DFT results

With r2SCAN+U, we obtain for La16Ni8O33 in I-4 a rigidity modulus of 67.7 GPa, an elastic modulus of 174 GPa, a Poisson's ratio σ of 0.28, a theoretical density of 6.99 g/cm3, a hydrostatic bulk modulus of 131 GPa and a Ranganathan–Ostoja-Starzewski anisotropy index of 0.47.
Experimentally, ZrTe3 (P21/m) has a density of 6970 kg/m³. Calculations on ZrTe3 in P21/m with r2SCAN+rVV10 yield a rigidity modulus of 18.6 GPa, an elastic modulus of 47.0 GPa, a Poisson's ratio σ of 0.26, a theoretical density of 6.67 g/cm3, a hydrostatic bulk modulus of 31.2 GPa and a Ranganathan–Ostoja-Starzewski anisotropy index of 2.2.
Calculations on Be2Ti3O8 in Cmce with r2SCAN meta-GGA yield a rigidity modulus of 103 GPa and an elastic modulus of 261 GPa.
With r2SCAN meta-GGA, we obtain for ZrNiAl3 in Pnma a rigidity modulus of 77.9 GPa, an elastic modulus of 194 GPa, a Poisson's ratio σ of 0.24, a theoretical density of 4.84 g/cm3, a hydrostatic bulk modulus of 126 GPa and a Ranganathan–Ostoja-Starzewski anisotropy index of 0.22.